Calculated properties

Within r2SCAN, Al4GaFe5 (P4/mmm) is found to have an energy above the convex hull of 2 meV per atom, an atomization energy per atom of 4.28 eV per atom, a DOS at the Fermi level of 0.21 per eV per atom, an unrenormalized Sommerfeld coefficient γ0 of 5.0 mJ/(mol K²) and a ρ_calc of 5.93 g/cc.

Within PBEsol+DMFT, PtNb (Pmma) is found to have an electronic specific heat coefficient of 4.228 mJ/(mol K²).

AgLa2Te4 (P21/m) was studied in r2SCAN+rVV10, where its energy above the convex hull equals 69 meV per atom, its atomization energy per atom equals 4.43 eV per atom, its DOS at the Fermi level equals 0.11 per eV per atom, its unrenormalized Sommerfeld coefficient γ0 equals 1.75 mJ/(mol K²), its ρ_calc equals 6.79 g/cc and its ΔEf with SOC equals -1.332 eV per atom.

Sr2MgPt3Al4 (P-4m2) was studied in r2SCAN, where its energy above the convex hull equals 88 meV per atom, its atomization energy per atom equals 4.50 eV per atom, its DOS at the Fermi level equals 0.57 per eV per atom, its unrenormalized Sommerfeld coefficient γ0 equals 13.5 mJ/(mol K²), its ρ_calc equals 7.23 g/cc and its ΔEf with SOC equals -0.818 eV per atom.